Computed values

[DFT (PBEsol)] Ti3MoCo2 in P-3m1: ΔEf = -0.35 eV per atom
[r²SCAN+U] MnFeV4O12 in C2: shear modulus = 26.5 GPa, tensile modulus = 69.1 GPa, Poisson ratio = 0.30, density = 3.38 g cm⁻³, K = 57.6 GPa, universal anisotropy = 0.21
[DFT (r2SCAN)] Cs3NaW2O6S2 in P-3m1: ΔEf = -2.05 eV per atom
[DFT (PBEsol)] Y3Au2Zn, slab model of the (110) surface, around 13 Å in thickness: unit-cell edge length a = 5.007 Å, b lattice parameter = 10.60 Å, ⟨dNN⟩ = 2.976 Å, vertical height h between the lowest and highest atoms = 10.09 Å
[r²SCAN+rVV10] F-43m VFeSb(110) on P-1 HfZrO4(101) [baddeleyite (-101)]: work of separation = 1.52 J/m^2, shortest distance across the interface = 1.83 Å, interface dipole potential = 0.73 eV
[r²SCAN+U+rVV10 shifted to the HSE06 gap] Tl2NiCl5 in P4/mmm: refractive index extrapolated to infinite wavelength = 2.23, high-frequency relative permittivity = 4.99, 589 nm refractive index = 2.21, birefringence Δn at long wavelengths = 0.254, birefringence Δn at 589 nm = 0.570, photon energy at which the direct absorption coefficient reaches 1 μm⁻¹ = 1.55 eV
[DFT (r2SCAN)] Ag2GaAlO4 in I-4: electron effective mass m* = 0.31 m₀
[PBEsol+D3] pyrite-type MgSe2, I_Se, on 1 of 16 sublattice sites (remark: doubtful: it includes the strain energy of another functional's geometry): energy of substitution = 0.57 eV